{"compound": "Ba2CuTeO6", "space_group": "I4/mmm, #139", "method": "PBEsol", "remark": "other calculations of this phase find no net moment", "total magnetic moment per formula unit [μB]": 0.86}
{"compound": "Cu2SeS", "space_group": "I-42d", "method": "PBEsol", "total magnetic moment per formula unit [μB]": 0.00}
{"compound": "Mg3NiBi", "space_group": "P4_2/mnm, #136", "method": "PBE", "total magnetic moment per formula unit [μB]": 0.00}
{"compound": "Rh3InPbSe2", "space_group": "R-3m, #166", "method": "r2SCAN", "total magnetic moment per formula unit [μB]": 0.00}
{"compound": "WNiRu", "space_group": "Ama2", "method": "r2SCAN", "total magnetic moment per formula unit [μB]": 0.00}
{"compound": "LaCoSi", "space_group": "P4/nmm, #129", "method": "LDA", "total magnetic moment per formula unit [μB]": 0.28}
{"compound": "KCoO2", "space_group": "P4/nmm", "method": "r²SCAN+rVV10", "total magnetic moment per formula unit [μB]": 0.00}
{"compound": "Ca2Os3B5", "space_group": "C2, #5", "method": "r2SCAN", "total magnetic moment per formula unit [μB]": 0.00}
{"compound": "BaZn2Bi2", "space_group": "P4/nmm, #129", "method": "r2SCAN", "total magnetic moment per formula unit [μB]": 0.00}
{"compound": "Al2Te4O11", "space_group": "P2_1/c, #14", "method": "HSE06", "total magnetic moment per formula unit [μB]": 0.00}
{"compound": "ZnFeO2", "space_group": "P4/mmm, #123", "method": "rev-vdW-DF2", "remark": "another spin order may be lower", "total magnetic moment per formula unit [μB]": 2.95}
{"compound": "B11 TiAu", "space_group": "P4/nmm, #129", "method": "r²SCAN+rVV10", "total magnetic moment per formula unit [μB]": 0.00}
{"compound": "LiTi2MoIn2", "space_group": "P4/mmm, #123", "method": "r2SCAN", "remark": "the magnetic order is undecided", "total magnetic moment per formula unit [μB]": 0.32}
{"compound": "Pb2HfRuO6", "space_group": "P4/mmm, #123", "method": "PBE", "remark": "doubtful; another spin order may be lower", "total magnetic moment per formula unit [μB]": 1.78}
{"compound": "TiO(OH)", "space_group": "Pnma", "method": "r²SCAN+U", "total magnetic moment per formula unit [μB]": 0.00}
{"compound": "Li2Lu2ON2", "space_group": "R-3m, #166", "method": "r2SCAN", "total magnetic moment per formula unit [μB]": 0.00}
{"compound": "CoFe", "space_group": "R-3m, #166", "method": "PBEsol", "total magnetic moment per formula unit [μB]": 4.02}
{"compound": "Ca3TiO5", "space_group": "P4/mbm, #127", "method": "r2SCAN", "total magnetic moment per formula unit [μB]": 0.00}
{"compound": "ruthenium diboride", "space_group": "P6_3/mmc, #194", "method": "r2SCAN", "total magnetic moment per formula unit [μB]": 0.00}
{"compound": "CePtGe2", "space_group": "Immm", "method": "r2SCAN", "total magnetic moment per formula unit [μB]": 0.00}
{"compound": "PtNi2", "space_group": "I4/mmm", "method": "PBE", "total magnetic moment per formula unit [μB]": 1.68}
{"compound": "Pd9Ni2Au", "space_group": "P4/mmm", "method": "PBEsol", "remark": "another spin order may be lower", "total magnetic moment per formula unit [μB]": 3.34}
{"compound": "CaMoF6", "space_group": "Fm-3m, #225", "method": "r2SCAN", "remark": "other calculations of this phase find no net moment", "total magnetic moment per formula unit [μB]": 2.0}
{"compound": "Ag3InCl8", "space_group": "C2/m, #12", "method": "r²SCAN+rVV10", "total magnetic moment per formula unit [μB]": 0.74}
{"compound": "NaCl-type neodymium monoselenide", "method": "r²SCAN+rVV10", "remark": "4f moments left out", "total magnetic moment per formula unit [μB]": 0.00}
{"compound": "USb2", "space_group": "P4/nmm", "method": "LDA", "total magnetic moment per formula unit [μB]": 0.00}
{"compound": "HfTaMn2", "space_group": "P4/mmm, #123", "method": "LDA", "total magnetic moment per formula unit [μB]": 0.00}
{"compound": "KLaRu2Se6", "space_group": "P4/mmm", "method": "WC", "remark": "another spin order may be lower", "total magnetic moment per formula unit [μB]": 1.64}
{"compound": "FeCu3", "space_group": "I4/mmm, #139", "method": "r²SCAN+rVV10", "remark": "another spin order may be lower", "total magnetic moment per formula unit [μB]": 3.13}
{"compound": "Ca3Y7Ge6", "space_group": "P312, #149", "method": "r2SCAN", "total magnetic moment per formula unit [μB]": 0.87}
{"compound": "Nb4NiBi2", "space_group": "I4/mcm", "method": "revTPSS", "total magnetic moment per formula unit [μB]": 0.00}
{"compound": "Tl2GeSe2", "space_group": "R-3m", "method": "r²SCAN+rVV10", "total magnetic moment per formula unit [μB]": 0.00}